At the LDA level, Fe1 Ge1 Ni1 (P6_3/mmc, No. 194) (remark: doubtful) shows a volume of the conventional unit cell of 67.27 Å³ and a number of atoms in the cell of 6.
At the PET-OMat-S (machine-learned potential) level, Ni3 Ru1 Si8 (Cmmm, No. 65) shows a volume of the conventional unit cell (24 atoms) of 331.2 Å³.